* monoclinic lanthanum monosilicate (space group #15): GW (G0W0 from r2SCAN) quasiparticle weight at valence top 0.77, quasiparticle weight at conduction bottom 0.83